Crystal	Symmetry	Case	Method	Remark	DFT-r2SCAN reaction barrier for H₂O dissociation starting from the free molecule and clean surface [eV]
Nb₂CAs MAX phase	-	(10-10) surface plane	r2SCAN meta-GGA	on (10−10), with the saddle 0.11 eV below the gas	0.00
Ta₄C₃N	Pm-3m	(100) surface plane	r2SCAN meta-GGA	on the Ta2CN side of (100), with the saddle 0.26 eV below the gas	0.00